Calculated properties

Si→Sb substitution at the TiSi(010)/Si(110) junction interface, 1.59×10¹⁴ cm⁻² by DFT-HSE06 (remark: an idealized interface; the same calculation in r2SCAN failed its lab check) => Schottky barrier height for electrons 0.41 eV, SBH for holes 0.74 eV
NbNiGa (P6̄m2) by DFT-r2SCAN => worst-axis resistivity scaling figure of merit ρ_0 × λ 32.2 ×10⁻¹⁶ Ω m²
Ge2SbTe4 (C2/m) by r2SCAN+rVV10 => average interband ε₂ between 800 and 2500 nm 18
VSi₁₇N₂₄ (Pm), double counting: following, bands: pbesol, kelvin: 600 by PBEsol+DMFT at 600 K => smaller of the magnetic-ion shares of the valence and conduction band edge states in DMFT, taken as 0 when no gap exists or a wide band sets it 0.00 %